Simulation summary

| formula | symmetry | method | remark | result |
|---|---|---|---|---|
| In5Pb2Te2 | P4/nmm | r²SCAN, from the optical spectrum | - | Drude plasma frequency 4.75 eV |
| Ba2In3Ga | Cm | r2SCAN meta-GGA | - | orbital-resolved DOS at E_F for Ba 5d (eV⁻¹ per Ba atom) 0.16; orbital-resolved DOS at E_F for In 5s (eV⁻¹ per In atom) 0.031; orbital-resolved DOS at E_F for In 5p (eV⁻¹ per In atom) 0.14; orbital-resolved DOS at E_F for Ga 4s (eV⁻¹ per Ga atom) 0.047; orbital-resolved DOS at E_F for Ga 4p (eV⁻¹ per Ga atom) 0.14 |
| ZrSi on Si(001), with segregated P | - | r²SCAN with HSE06 band edges | this method failed its lab check | barrier height Φ_Bn 0.45 eV; barrier height Φ_Bp 0.67 eV |
| CuAgAu2 | P4/mmm | r2SCAN meta-GGA | - | ħω_p 8.35 eV; root-mean-square Fermi velocity 12.6 ×10⁵ m/s; ρ·λ 9.09 ×10⁻¹⁶ Ω m²; smallest principal plasma frequency 7.71 eV; highest plasma frequency ω_p in any direction 8.65 eV; resistivity scaling figure of merit ρλ for the best axis 8.36 ×10⁻¹⁶ Ω m² |